First-principles data

formula & symmetry & theory & energy to lift an f electron into the empty bands, in the Hubbard-I limit [eV] \\
\hline
SmMgCu & P-62m & DFT-PBEsol & 5.4 \\
Sm1 Te2 Tl1 & R$\bar{3}$m & DFT-PBEsol & 6.6 \\
Al1 C1 Sm3 & Pm$\bar{3}$m & DFT-PBEsol & 5.0 \\